With HSE, we obtain for Ag2InGaTe4 (space group I-4) (at 4 GPa) (remark: without LO-TO splitting) a highest phonon wavenumber at q = 0 (without LO–TO splitting) of 222 1/cm.
Calculations on TiVO4 (space group Pmn21) with r2SCAN+U yield a mean local plus induced spin moment per V atom of 1 Bohr magnetons.